When the iron gallium silicide FeGa2Si in P6_3/mmc (-3.6% biaxial strain in the (0001) plane, other dimensions held) is calculated with r²SCAN+rVV10+SOC, the electronic DOS in a window of about ±0.2 eV centered on the Fermi energy is 0.340 states/eV per atom, the E_strain is 51.86 meV atom⁻¹ and the half-trace of the in-plane stress tensor (compression negative) is -19.11 GPa. We ran MS-B86bl on Co2AuCu2In intermetallic in P3m1 and found that its electronic DOS in a window of about ±0.2 eV centered on the Fermi energy is 0.741 states/eV per atom, its spin polarization near EF is -57.16 % and its maximum atom-resolved spin moment is 1.591 μ_B. We ran PBEsol on a (110) film of HfAl (about 12 Å thick, with Zr for the outermost Hf) and found that its electronic DOS in a window of about ±0.2 eV centered on the Fermi energy is 0.916 states/eV per atom. We ran GFN1-xTB (tight binding) on Ge4SiC in P3m1 (at 10 GPa) and found that its electronic DOS in a window of about ±0.2 eV centered on the Fermi energy is 0.148 states/eV per atom. We ran HSE06 on Au2Pt intermetallic in Immm and found that its electronic DOS in a window of about ±0.2 eV centered on the Fermi energy is 0.283 states/eV per atom and its average Fermi velocity is 10.78 10⁵ m/s. When Fe2Ni3Cu intermetallic in P4/mmm is calculated with PBEsol, the electronic DOS in a window of about ±0.2 eV centered on the Fermi energy is 0.746 states/eV per atom, the spin polarization near EF is -39.53 % and the maximum atom-resolved spin moment is 2.517 μ_B. We ran HISS on AsAl3N3Sb in Cm and found that its electronic DOS in a window of about ±0.2 eV centered on the Fermi energy is 0.045 states/eV per atom. When SrLuPt2Ga2 intermetallic in P-3m1 is calculated with HSE06, the electronic DOS in a window of about ±0.2 eV centered on the Fermi energy is 0.431 states/eV per atom. We ran LDA (VWN) on CaNiGa6 intermetallic in P4/mmm and found that its electronic DOS in a window of about ±0.2 eV centered on the Fermi energy is 0.285 states/eV per atom. When the calcium copper iron germanide CaCuFeGe2 in I-4m2 is calculated with r²SCAN (remark: not the ground state), the electronic DOS in a window of about ±0.2 eV centered on the Fermi energy is 0.546 states/eV per atom, the spin polarization near EF is -40.18 % and the maximum atom-resolved spin moment is 2.828 μ_B. We ran HSE06 on Sr2CdGeN in P2_1/m (-1% biaxial strain in the (001) plane) and found that its electronic DOS in a window of about ±0.2 eV centered on the Fermi energy is 0.347 states/eV per atom, its E_strain is 1.567 meV atom⁻¹ and its half-trace of the in-plane stress tensor (compression negative) is -1.065 GPa. When MgNi2Ga intermetallic in P4/mmm is calculated with LDA, the electronic DOS in a window of about ±0.2 eV centered on the Fermi energy is 0.549 states/eV per atom and the average Fermi velocity is 4.981 10⁵ m/s. We ran HSE06 on Ti3Cu in Pm-3n and found that its electronic DOS in a window of about ±0.2 eV centered on the Fermi energy is 0.557 states/eV per atom. We ran r²SCAN on the (100) surface of BaRuIrAs2 in I-4m2 (8.2 Å film) and found that its electronic DOS in a window of about ±0.2 eV centered on the Fermi energy is 0.535 states/eV per atom. When the zinc lead telluride Zn2PbTe4 in I-42m (on the lattice of Zn2GeTe4) is calculated with LDA, the electronic DOS in a window of about ±0.2 eV centered on the Fermi energy is 0.325 states/eV per atom. When the (10-11) facet of strontium sulfide Sr4S3 in R-3m (3.6 Å film) is calculated with r²SCAN, the electronic DOS in a window of about ±0.2 eV centered on the Fermi energy is 0.395 states/eV per atom.